First-principles data

formula  space group  theory  remark  result
MnCu4S4  I-42m, No. 121  DFT-r2SCAN  metallic, and in good metals electrons carry most of the heat  Pugh's ratio B/G 2.46; v_l 5.13 km/s; transverse acoustic velocity 2.63 km/s; mean sound velocity v_m 2.95 km/s; Debye temperature (Θ_D) 343 K; minimum lattice thermal conductivity κ_min 0.88 W/m-K
Al4Y2Sr6O15  C2, No. 5  DFT-r2SCAN  -  highest principal lattice thermal conductivity (LTC) at 300 K from an r2SCAN phonon BTE calculation 1.29 W/m-K
Al9Ni3La  R32, No. 155  DFT-r2SCAN  -  imaginary part of the interband dielectric function at 3 eV 21; imaginary part of the interband dielectric function at 5 eV 9.5
C6H6N2O5  P-1, No. 2  r2SCAN+rVV10  -  E_hull 223 meV atom⁻¹; E_coh per atom 4.97 eV per atom; mass density 1.80 g/cm^3
Ca2BaS3  Immm, No. 71  DFT-HSE06  -  formation energy -2.26 eV per atom
TiN  P6_3/mmc, No. 194  DFT-HSE06  doubtful: it includes the strain energy of another functional's geometry  E − E_rocksalt 121.8 meV atom⁻¹
InScNa2Se4  P2/m, No. 10  DFT-r2SCAN  -  valence-band separation E_v1 − E_v2 0.01 eV
CoRh2GeO6  R3  r2SCAN+U  -  electric field gradient V_zz at Co 10.3 ×10²¹ V/m²; EFG asymmetry (Co) 0.00; Co quadrupolar coupling magnitude 105 MHz; maximum cobalt nuclear quadrupole resonance (NQR) frequency 22.4 MHz; electric field gradient V_zz at Ge 2.96 ×10²¹ V/m²; EFG asymmetry (Ge) 0.00